DFT results

ordered ZnSe0.875S0.125 (C2) was studied in HSE06, with r2SCAN's spin-orbit correction, where its calculated absorber band gap in the cell equals 2.32 eV. PbCd16Zn15Se32 (I-4m2) (light: sun, lifetime: 1, gap: HSE06, bands: semilocal) was studied in HSE06, with r2SCAN's spin-orbit correction, where its calculated absorber band gap in the cell equals 1.41 eV.